Computed values

| Compound | Method | Remark | Result |
|---|---|---|---|
| P42/nmc ZrO2(101) on P-3m1 Ge2Sb2Te5(0001) | r2SCAN+rVV10 | - | W_sep 0.36 J m⁻²; minimum distance across the interface d_min 2.99 Å; interfacial dipole shift 0.12 eV |
| TaO₂(100) (P4₂/mnm)/CaTiO₃(001) (Pnma) interface | r2SCAN+rVV10 | this method failed a lab check: work of separation | W_sep 1.77 J m⁻² |
| Hf(0001) (P6₃/mmc)/WSi₂(101) (I4/mmm) interface | r2SCAN+rVV10 | - | W_sep 4.27 J m⁻²; minimum distance across the interface d_min 2.59 Å; contact potential difference (CPD) -0.63 eV |
| Cs₂ZrCl₆(111) (Fm3̄m)/Rb₂TeCl₆(111) (Fm3̄m) interface | r2SCAN+rVV10 | - | W_sep 0.308 J m⁻²; minimum distance across the interface d_min 3.59 Å; interfacial dipole shift -0.294 eV |
| Fm-3m ScSe(100) on Pbcn CaNb2O6(110) | r2SCAN+rVV10 | this method failed a lab check: work of separation | W_sep 1.37 J m⁻² |
| CaZn₂As₂(101̄1) (P3̄m1)/Pb₂OClF(010) (Cmme) interface | r2SCAN+rVV10 | - | W_sep 0.369 J m⁻²; minimum distance across the interface d_min 2.50 Å; interfacial dipole shift 0.0637 eV |
| P42/mnm MgF2(110) on C2/c Y2SiO5(10-1) | r2SCAN+rVV10 | - | W_sep 1.20 J m⁻²; minimum distance across the interface d_min 1.97 Å; interfacial dipole shift 0.284 eV |
| AlGaAs₂(100) (P4̄m2) [zincblende (110)]/MgO(100) (Fm3̄m) interface | r2SCAN+rVV10 | - | W_sep 0.56 J m⁻²; minimum distance across the interface d_min 1.89 Å; interfacial dipole shift 2.39 eV |
| Fm-3m Li3Sb(100) on Fm-3m MgO(100) | r2SCAN+rVV10 | - | W_sep 0.78 J m⁻²; minimum distance across the interface d_min 1.93 Å; interfacial dipole shift 0.66 eV |
| Ag(100) (Fm3̄m)/Cu₂ZnGeSe₄(001) (I4̄2m) interface | r2SCAN+rVV10 | this method failed a lab check: work of separation | W_sep 1.03 J m⁻² |
| WSi₂(110) (I4/mmm)/K₃Sb(0001) (P6₃/mmc) interface | r2SCAN+rVV10 | this method failed a lab check: work of separation | W_sep 0.68 J m⁻² |
| Sr(111) deposited on Nb-terminated 211 MAX-structured Nb₂AlC(0001) | r2SCAN+rVV10 | - | W_sep 2.09 J m⁻²; work of adhesion (limited to the metal's work of cohesion) 0.859 J m⁻²; wetting angle θ 0 deg; interfacial distance 3.00 Å |
| Pd(110) (Fm3̄m)/AlP(110) (F4̄3m) interface | r2SCAN+rVV10 | this method failed a lab check: work of separation | W_sep 2.82 J m⁻² |
| GeTe(100) (Fm3̄m)/KHoS₂(101̄4) (R3̄m) interface | r2SCAN+rVV10 | - | W_sep 0.630 J m⁻²; minimum distance across the interface d_min 2.52 Å; interfacial dipole shift 1.12 eV |
| C2/m As2Te3(100) on Fm-3m CaF2(111) | r2SCAN+rVV10 | - | W_sep 0.175 J m⁻²; minimum distance across the interface d_min 3.07 Å; interfacial dipole shift -0.0796 eV |
| NaF(100) (Fm3̄m)/KInTe₂(211) (I4/mcm) interface | r2SCAN+rVV10 | - | W_sep 0.304 J m⁻²; minimum distance across the interface d_min 2.28 Å; interfacial dipole shift -0.952 eV |
| Pnnm FeSe2(101) on Cmcm BaZnOS(010) | r2SCAN+rVV10 | - | W_sep 0.40 J m⁻²; minimum distance across the interface d_min 2.61 Å; interfacial dipole shift 0.32 eV |
| SrTiO₃(100) (Pm3̄m)/Al₄C₃(0001) (R3̄m) interface | r2SCAN+rVV10 | - | W_sep 1.79 J m⁻²; minimum distance across the interface d_min 1.89 Å; interfacial dipole shift 0.04 eV |
| Mg(0001) (P6₃/mmc)/NdPt₂(110) (Fd3̄m) interface, fit 2 | r2SCAN+rVV10 | - | W_sep 2.76 J m⁻²; minimum distance across the interface d_min 2.55 Å; contact potential difference (CPD) 0.244 eV |
| CaGeN₂(101) (I4̄2d)/Fe₂O₃(101̄1) (R3̄c) interface | r2SCAN+rVV10 | - | W_sep 3.05 J m⁻²; minimum distance across the interface d_min 1.80 Å; interfacial dipole shift -2.71 eV |
| MgSiAs₂(110) (I4̄2d)/AgInS₂(110) (I4̄2d) interface | r2SCAN+rVV10 | - | W_sep 0.91 J m⁻²; closest atomic contact across the interface 2.20 Å; potential step due to the interface dipole -0.28 eV |
| PdCu₃(110) (Pm3̄m)/Ta₃B₂(110) (P4/mbm) interface | r2SCAN+rVV10 | - | W_sep 4.85 J m⁻²; minimum distance across the interface d_min 2.14 Å; contact potential difference (CPD) 0.54 eV |
| NiTe₂(0001) (P3̄m1)/TiAlN₂(001) (P4/mmm) [rock salt (100)] interface | r2SCAN+rVV10 | - | W_sep 1.43 J m⁻²; minimum distance across the interface d_min 2.81 Å; contact potential difference (CPD) 3.02 eV |
| Fm-3m Au(111) on Fm-3m Ba2MgWO6(111) | r2SCAN+rVV10 | this method failed a lab check: work of separation | W_sep 0.86 J m⁻² |
| AgMg(110) on W2C(101) (ζ-Fe2N structure) | r2SCAN+rVV10 | - | W_sep 2.63 J m⁻²; work of adhesion (limited to the metal's work of cohesion) 2.18 J m⁻²; wetting angle θ 0 deg; interfacial distance 2.07 Å |
| Si₃Ge(112) (P4̄m2) [diamond structure (110)]/LiZnP(110) (F4̄3m) interface | r2SCAN+rVV10 | - | W_sep 1.99 J m⁻²; minimum distance across the interface d_min 2.32 Å; interfacial dipole shift 1.26 eV |
| ZnTe(100) (F4̄3m)/Ga₂O₃(100) (C2/m) interface | r2SCAN+rVV10 | - | W_sep 0.562 J m⁻²; minimum distance across the interface d_min 2.07 Å; interfacial dipole shift 0.620 eV |
| ZrSe₂(0001) (P3̄m1)/CdP₂(010) (Pna2₁) interface | r2SCAN+rVV10 | - | W_sep 0.34 J m⁻²; minimum distance across the interface d_min 2.69 Å; interfacial dipole shift 1.06 eV |
| Mg(0001) on TaC(110) (rock salt structure) | r2SCAN+rVV10 | - | W_sep 2.93 J m⁻²; work of adhesion (limited to the metal's work of cohesion) 1.33 J m⁻²; wetting angle θ 0 deg; interfacial distance 2.00 Å |
| MgCl₂(0001) (P3̄m1)/IrF₃(0001) (R3̄c) interface | r2SCAN+rVV10 | - | W_sep 0.208 J m⁻²; minimum distance across the interface d_min 2.40 Å; interfacial dipole shift -2.12 eV |
| NaF(100) (Fm3̄m)/BaSiF₆(101̄0) (R3̄m) interface | r2SCAN+rVV10 | - | W_sep 0.327 J m⁻²; minimum distance across the interface d_min 2.20 Å; interfacial dipole shift -1.15 eV |
| TiAl(101) deposited on rock salt-structured MgO(001) | r2SCAN+rVV10 | this method failed a lab check: a work of adhesion's change between two substrates | W_sep 0.73 J m⁻²; work of adhesion (limited to the metal's work of cohesion) 0.73 J m⁻²; wetting angle θ 130 deg |